Q: What does r2SCAN give for ZrTeO₅ (C2/c, monoclinic)?
A: The average on-site harmonic force constant for zirconium is 339 N/m, the average on-site harmonic force constant for tellurium is 766 N/m and the average on-site harmonic force constant for oxygen is 250 N/m.

Q: What does HSE06 give for Y₄Se₅S (P-1, triclinic) (remark: doubtful: it includes the strain energy of another functional's geometry)?
A: The ΔE_mix vs. C2/c Y₂Se₃ and C2/c Y₂S₃ is 10.68 meV/atom.

Q: What does DD-RSH-CAM give for K vacancy in KNa2O(OH) (I4mm) (remark: further charges may be stable)?
A: The acceptor level (−/0) above E_v is 2.51 eV and the acceptor level (−/0) below E_c is 3.63 eV.

Q: What does r2SCAN give for Mg5Se4S (Immm)?
A: The bulk modulus is 69 GPa.

Q: What does r2SCAN give for VAu (C2/m, monoclinic)?
A: The electronic DOS at the Fermi energy is 0.60 per eV per atom.

Task: estimate the r²SCAN+U, scaled to measurement result for Ca₂Cd₂ZrSi₃O₁₂ (I4₁/acd, tetragonal).
Answer: r2SCAN+U-derived photon energy of Mn(II) emission 1.66 eV

Task: estimate the r2SCAN result for Pd₅AgGe (P4/mmm, tetragonal).
Answer: plasma frequency ω_p 5.17 eV, √⟨v_F²⟩ 6.88 ×10⁵ m/s, ρλ 13.4 ×10⁻¹⁶ Ω m², minimum plasma frequency 4.73 eV, largest principal plasma frequency 5.38 eV and resistivity–mean free path product along the best axis 12.5 ×10⁻¹⁶ Ω m²

Q: What does r2SCAN give for DyBi₂O₄Cl (P4/mmm, tetragonal) (at T = 600 K)?
A: The κ_lat (a axis) is 4.5 W/m·K, the b-axis lattice thermal conductivity is 4.5 W/m·K and the lattice thermal conductivity κ_l in the c direction is 0.68 W/m·K.